DFT results

Calculations on Sn4As3 (R-3m) with r2SCAN yield a Fermi velocity vF (rms) of 0.91 ×10⁶ m/s, an Allen–Dynes logarithmically averaged phonon energy of 11 meV, a λ-weighted rms phonon frequency √⟨ω²⟩ of 14 meV, a λ⟨ω²⟩ of 89 meV², a phonon energy ħω where cumulative λ(ω) reaches λ/2 of 12 meV and a phonon cutoff energy of 21 meV.